First-principles data

Mg₂ZnWN₄ (No. 121), for T = 300 K / r2SCAN meta-GGA / lattice thermal conductivity within one 100 nm grain (a): 16 W/(m K) / lattice thermal conductivity within one 100 nm grain (b): 16 W/(m K) / lattice thermal conductivity within one 100 nm grain (c): 11 W/(m K)
NaMnO2 (Pmmn), at 600 K / r²SCAN+U / lattice thermal conductivity within one 100 nm grain (a): 9.2 W/(m K) / lattice thermal conductivity within one 100 nm grain (b): 2.4 W/(m K) / lattice thermal conductivity within one 100 nm grain (c): 2.3 W/(m K)
NdCrOSe2 (C2/m), at 300 K / r2SCAN meta-GGA / lattice thermal conductivity within one 100 nm grain (a): 3.9 W/(m K) / lattice thermal conductivity within one 100 nm grain (b): 6.4 W/(m K) / lattice thermal conductivity within one 100 nm grain (c): 3.4 W/(m K)
Sr₂CoN₂ (No. 139), for T = 600 K / r2SCAN meta-GGA / lattice thermal conductivity within one 100 nm grain (a): 2.6 W/(m K) / lattice thermal conductivity within one 100 nm grain (b): 2.6 W/(m K) / lattice thermal conductivity within one 100 nm grain (c): 3.8 W/(m K)
Ca₂AlVO₅ (No. 8), for T = 600 K / r²SCAN+U / lattice thermal conductivity within one 100 nm grain (a): 2.5 W/(m K) / lattice thermal conductivity within one 100 nm grain (b): 1.9 W/(m K) / lattice thermal conductivity within one 100 nm grain (c): 2.5 W/(m K)
λ-neodymium orthoborate, for T = 300 K / r2SCAN meta-GGA / lattice thermal conductivity within one 100 nm grain (a): 2.7 W/(m K) / lattice thermal conductivity within one 100 nm grain (b): 3.1 W/(m K) / lattice thermal conductivity within one 100 nm grain (c): 3.0 W/(m K)
Sr₆CoRu₂O₁₂ (No. 12), for T = 600 K / r²SCAN+U / lattice thermal conductivity within one 100 nm grain (a): 1.5 W/(m K) / lattice thermal conductivity within one 100 nm grain (b): 1.7 W/(m K) / lattice thermal conductivity within one 100 nm grain (c): 1.4 W/(m K)
CaTm₂S₄ (No. 62), for T = 300 K / r2SCAN meta-GGA / lattice thermal conductivity within one 100 nm grain (a): 1.6 W/(m K) / lattice thermal conductivity within one 100 nm grain (b): 4.0 W/(m K) / lattice thermal conductivity within one 100 nm grain (c): 1.4 W/(m K)
Sr₆YMn(BO₃)₆ (No. 2), for T = 300 K / r²SCAN+U / lattice thermal conductivity within one 100 nm grain (a): 1.6 W/(m K) / lattice thermal conductivity within one 100 nm grain (b): 1.6 W/(m K) / lattice thermal conductivity within one 100 nm grain (c): 1.5 W/(m K)
RbSmS2 (R-3m), at 300 K / r²SCAN+rVV10 / lattice thermal conductivity within one 100 nm grain (a): 3.5 W/(m K) / lattice thermal conductivity within one 100 nm grain (b): 3.5 W/(m K) / lattice thermal conductivity within one 100 nm grain (c): 1.8 W/(m K)
YBi2InO6 (P21/c), at 600 K / r2SCAN meta-GGA / lattice thermal conductivity within one 100 nm grain (a): 1.7 W/(m K) / lattice thermal conductivity within one 100 nm grain (b): 1.6 W/(m K) / lattice thermal conductivity within one 100 nm grain (c): 1.7 W/(m K)
KNiP₃O₉ (No. 146), for T = 300 K / r²SCAN+U / lattice thermal conductivity within one 100 nm grain (a): 1.9 W/(m K) / lattice thermal conductivity within one 100 nm grain (b): 1.9 W/(m K) / lattice thermal conductivity within one 100 nm grain (c): 3.7 W/(m K)
EuBi₂O₄Cl (No. 123), for T = 300 K / r2SCAN meta-GGA / lattice thermal conductivity within one 100 nm grain (a): 7.8 W/(m K) / lattice thermal conductivity within one 100 nm grain (b): 7.8 W/(m K) / lattice thermal conductivity within one 100 nm grain (c): 0.94 W/(m K)
KPrTe2 (R-3m), at 300 K / r²SCAN+rVV10 / lattice thermal conductivity within one 100 nm grain (a): 2.7 W/(m K) / lattice thermal conductivity within one 100 nm grain (b): 2.7 W/(m K) / lattice thermal conductivity within one 100 nm grain (c): 1.4 W/(m K)
CsYbCoS₃ (No. 63), for T = 300 K / r²SCAN+rVV10 / lattice thermal conductivity within one 100 nm grain (a): 3.2 W/(m K) / lattice thermal conductivity within one 100 nm grain (b): 0.64 W/(m K) / lattice thermal conductivity within one 100 nm grain (c): 1.5 W/(m K)
Ba₃Mn₂O₈ (barium manganate(V)) (No. 166), for T = 300 K / r²SCAN+U / lattice thermal conductivity within one 100 nm grain (a): 0.86 W/(m K) / lattice thermal conductivity within one 100 nm grain (b): 0.86 W/(m K) / lattice thermal conductivity within one 100 nm grain (c): 1.0 W/(m K)
CsAlF4 (P-62m), at 300 K / r2SCAN meta-GGA / lattice thermal conductivity within one 100 nm grain (a): 0.51 W/(m K) / lattice thermal conductivity within one 100 nm grain (b): 0.51 W/(m K) / lattice thermal conductivity within one 100 nm grain (c): 4.0 W/(m K)
mückeite (BiCuNiS₃), for T = 300 K / r2SCAN meta-GGA / lattice thermal conductivity within one 100 nm grain (a): 1.2 W/(m K) / lattice thermal conductivity within one 100 nm grain (b): 1.8 W/(m K) / lattice thermal conductivity within one 100 nm grain (c): 0.96 W/(m K)
Dy3BeCrS7 (P63), at 600 K / r2SCAN meta-GGA / lattice thermal conductivity within one 100 nm grain (a): 0.73 W/(m K) / lattice thermal conductivity within one 100 nm grain (b): 0.73 W/(m K) / lattice thermal conductivity within one 100 nm grain (c): 1.4 W/(m K)
BaRhF5 (P212121), at 300 K / r2SCAN meta-GGA / lattice thermal conductivity within one 100 nm grain (a): 1.2 W/(m K) / lattice thermal conductivity within one 100 nm grain (b): 1.2 W/(m K) / lattice thermal conductivity within one 100 nm grain (c): 1.1 W/(m K)
ordered SrTe₀.₂₅S₀.₇₅ (No. 166), for T = 300 K / r²SCAN+rVV10 / lattice thermal conductivity within one 100 nm grain (a): 3.5 W/(m K) / lattice thermal conductivity within one 100 nm grain (b): 3.5 W/(m K) / lattice thermal conductivity within one 100 nm grain (c): 2.8 W/(m K)
InV2O6 (P-1), at 600 K / r²SCAN+U / lattice thermal conductivity within one 100 nm grain (a): 2.4 W/(m K) / lattice thermal conductivity within one 100 nm grain (b): 2.0 W/(m K) / lattice thermal conductivity within one 100 nm grain (c): 3.1 W/(m K)
YAu2(SO4)4 (C2/m), at 300 K / r2SCAN meta-GGA / lattice thermal conductivity within one 100 nm grain (a): 1.4 W/(m K) / lattice thermal conductivity within one 100 nm grain (b): 2.5 W/(m K) / lattice thermal conductivity within one 100 nm grain (c): 1.2 W/(m K)
La6CrGe2S14 (P1), at 300 K / r2SCAN meta-GGA / lattice thermal conductivity within one 100 nm grain (a): 1.1 W/(m K) / lattice thermal conductivity within one 100 nm grain (b): 0.95 W/(m K) / lattice thermal conductivity within one 100 nm grain (c): 0.95 W/(m K)